Simulation summary

At the r2SCAN level, Cd5NiLu (C2/m) shows a ΔHf of -0.2 eV per atom. At the PBEsol level, Ni4AgCoSn2 (R3m) shows a ΔHf of 0.0 eV per atom.